r²SCAN with HSE06 band edges run on Fr3Lu(PO4)2 (P-3m1), Ba on Fr's site, site 2d at 1/3 2/3 0.23, in the growth that favours it most (remark: further charges may be stable) finished: formation energy (E_F = E_g/2) = -0.08 eV